rVV10 gives carbon dioxide (#64) a cell volume V (Z = 4) of 167.8 Å³. r2SCAN meta-GGA gives Hf2Ti3Ir (R-3m) a cell volume V (hexagonal axes, 18 atoms) of 323.4 Å³ and a volume per atom of 17.97 Å³. DFT (PBEsol) predicts that La2TiAlS6 (#123) has a cell volume V (10 atoms) of 199.5 Å³. r2SCAN+rVV10 gives anti-Th3P4-type La4Bi3 a cell volume V (Z = 4) of 958.4 Å³. r2SCAN meta-GGA gives Au2Sb3 (#194) a cell volume V of 252.2 Å³ and a number of formula units Z of 2. r2SCAN+U+rVV10 gives Cs2FeI4 (#11) a cell volume V (Z = 2) of 637.7 Å³ and a volume per atom of 45.55 Å³. r2SCAN+rVV10 gives Ba2BiAlS5 (#62) a cell volume V (36 atoms) of 965.9 Å³. DFT (PBEsol) predicts that NbTa3CN3 (#156) has a cell volume V (8 atoms) of 86.24 Å³. TM predicts that nickel monoboride (#141) has a cell volume V of 125.6 Å³, a number of formula units Z of 8 and a volume per atom of 7.851 Å³. r2SCAN meta-GGA predicts that Mn3FeNi2 (#123) has a cell volume V (Z = 1) of 76.04 Å³. MACE-MPA-0 (machine-learned potential) predicts that Fe3Sn (#194) has a cell volume V of 113.4 Å³, a number of formula units Z of 2 and a volume per atom of 14.18 Å³. r2SCAN+rVV10 predicts that GaTeCl (Pnnm) has a cell volume V (Z = 4) of 344.0 Å³ and a volume per atom of 28.67 Å³.